crystal	space group	system	functional	remark	result
CsSb(PO4)2	No. 147	vacant O site, site 2d at 1/3 2/3 0.15	r2SCAN with HSE06 band edges	further charges may be stable	transition level below conduction band (+2/+1) 3.54 eV; transition level above valence band (+1/0) 2.24 eV; transition level below conduction band (+1/0) 3.00 eV
BaSi2O5 (barium disilicate)	No. 62	substitutional Al impurity at the Si site	r2SCAN with HSE06 band edges	-	transition level below conduction band (+1/0) 6.51 eV; transition level above valence band (0/-1) 1.68 eV; transition level below conduction band (0/-1) 4.92 eV
Ba3(BO3)P	P63/mmc	N on O's site	r2SCAN with HSE06 band edges	further charges may be stable	transition level below conduction band (0/-1) 1.66 eV
TlTaS3	No. 62	substitutional F impurity at the S site, site 4c at 0.25 0.25 0.79	r2SCAN with HSE06 band edges	-	transition level below conduction band (+1/0) 0.00 eV